Calculated properties

Task: estimate the PET-MAD-S 1.6 (machine-learned potential) result for IrSbSc [P6̄2m, No. 189].
Answer: volume of the unit cell (9 atoms) 170.7 Å³

Task: estimate the r²SCAN+rVV10 result for CoP₂RuTi [I4̄m2, No. 119].
Answer: conventional cell volume 129.5 Å³, number of atoms in the cell 10 and volume per atom 12.95 Å³

Task: estimate the DFT (PBE) result for Hg₃Se₈Zn₅ [P3m1, No. 156].
Answer: conventional cell volume 418.7 Å³ and number of formula units Z 1

Q: What does r²SCAN+rVV10 give for Co₂NbSe₃ [P2₁/m, No. 11]?
A: The unit cell volume is 237.1 Å³ and the number of atoms in the cell is 12.

Task: estimate the r2SCAN meta-GGA result for FeLaSi₂ [P2₁/m, No. 11].
Answer: cell volume (8 atoms) 147.8 Å³

Task: estimate the r²SCAN+SOC result for YZn2Al3 [P6/mmm].
Answer: cell volume V (Z = 1) 107.3 Å³

Q: What does r2SCAN meta-GGA give for CCrGaMo [P3̄m1, No. 164]?
A: The unit-cell volume (8 atoms) is 96.32 Å³ and the volume per atom is 12.04 Å³.

Q: What does PET-OMAD-S (machine-learned potential) give for As₂In₃Sb [P3m1, No. 156]?
A: The cell volume V (6 atoms) is 181.9 Å³.

Q: What does r²SCAN+D3(BJ) give for TaMoS2Te2 [P3m1]?
A: The volume of the conventional unit cell (Z = 1) is 132.9 Å³.

Q: What does vdW-DF-C09 give for Zn3CuO4 [Pm-3m]?
A: The volume of the conventional unit cell is 76.92 Å³, the number of atoms in the cell is 8 and the volume per atom is 9.615 Å³.

Task: estimate the r2SCAN meta-GGA result for Ba₂N₈Si₅ [R3m, No. 160].
Answer: cell volume V (hexagonal axes) 603.0 Å³ and number of formula units Z 3

Q: What does r2SCAN meta-GGA give for BaCu2Sb2 [I4/mmm]?
A: The cell volume (10 atoms) is 242.4 Å³.

Task: estimate the r2SCAN meta-GGA result for HNaSb₂Sr₃ [Immm, No. 71].
Answer: cell volume (Z = 2) 415.5 Å³

Task: estimate the BLYP result for ordered RbAuSe₀.₅S₂.₅ [C2, No. 5].
Answer: volume of the conventional unit cell 632.0 Å³ and number of atoms in the cell 20

Q: What does DFT (PBEsol) give for BiLaO₄ [C2/c, No. 15]?
A: The volume of the conventional unit cell (Z = 4) is 351.7 Å³ and the volume per atom is 14.65 Å³.

Task: estimate the r²SCAN+D4 result for C₈H₄As₂ [P2₁/c, No. 14].
Answer: unit cell volume 411.3 Å³ and number of formula units Z 2

Q: What does PET-MAD-S 1.6 (machine-learned potential) give for potassium aluminate (KAlO₂) [P4₁2₁2, No. 92]?
A: The volume of the conventional unit cell is 233.5 Å³, the number of atoms in the cell is 16 and the volume per atom is 14.59 Å³.

Task: estimate the PBE+D3(BJ) result for SnSSe [P3m1].
Answer: unit cell volume 287.0 Å³ and number of formula units Z 4

Q: What does r²SCAN+rVV10 give for AgSb6Te10 [R-3m]?
A: The cell volume V (hexagonal axes, Z = 3) is 1613 Å³ and the volume per atom is 31.63 Å³.

Task: estimate the r²SCAN+rVV10 result for Cu₂Rb₂Te₄Zr [C222, No. 21].
Answer: unit-cell volume 562.0 Å³, number of formula units Z 2 and volume per atom 31.22 Å³

Q: What does r2SCAN meta-GGA give for La4Ni3Pb4 [R3]?
A: The unit-cell volume (hexagonal axes, Z = 3) is 874.5 Å³.

Task: estimate the DFT (PBE) result for HfO₈Si₂Ti [P1, No. 1] (remark: doubtful).
Answer: unit cell volume 234.7 Å³, number of formula units Z 1 and volume per atom 19.56 Å³

Task: estimate the r2SCAN meta-GGA result for B₂Cr₃Os [Cm, No. 8].
Answer: unit cell volume (12 atoms) 123.1 Å³ and volume per atom 10.26 Å³

Task: estimate the r2SCAN meta-GGA result for BLa₂Pt₈ [Amm2, No. 38].
Answer: cell volume V (Z = 2) 394.9 Å³ and volume per atom 17.95 Å³